[HSE06] Sr4As2O (I4/mmm), La on Sr's site, site 4c at 0 0.5 0: transition level ε(0/+) measured from the VBM = 1.83 eV, donor ionization energy (0/+) = 0.00 eV
[r2SCAN+rVV10] orthorhombic ZrSi(010) on a tetragonal LaCuOS(101) substrate: closest atomic contact across the interface = 1.77 Å, interface dipole = 0.89 eV